First-principles data

Calculations on Ga₃AlO₆ (Cm, #8) with PBE+D3(BJ) yield a volume of the conventional unit cell of 213.3 Å³ and a number of formula units Z of 2.
Calculations on Mg2SnSiAs4 (I-4) with CAM-B3LYP yield a volume of the conventional unit cell of 406.1 Å³ and a number of formula units Z of 2.
Calculations on BiSb₃Te₆ (R3m, #160) with PBE+D3(BJ) yield a volume of the conventional unit cell (hexagonal axes, Z = 3) of 960.0 Å³ and a volume per atom of 32.00 Å³.
Calculations on MnPd₂ (Pnma, #62) with r2SCAN yield a volume of the conventional unit cell (Z = 4) of 178.2 Å³ and a volume per atom of 14.85 Å³.
Calculations on RbNa₂CuSe₂ (I4mm, #107) with r2SCAN yield a volume of the conventional unit cell (12 atoms) of 362.6 Å³.
With r2SCAN, we obtain for Cu₄CdSi₂S₇ (Cc, #9) a volume of the conventional unit cell of 1030 Å³, a number of formula units Z of 4 and a volume per atom of 18.40 Å³.
With PBEsol, we obtain for tricobalt carbide (Pnma, #62) a volume of the conventional unit cell (Z = 4) of 140.0 Å³.
With r2SCAN, we obtain for MgFeNi₂C (P4/mmm, #123) (remark: doubtful) a volume of the conventional unit cell (Z = 1) of 55.92 Å³ and a volume per atom of 11.18 Å³.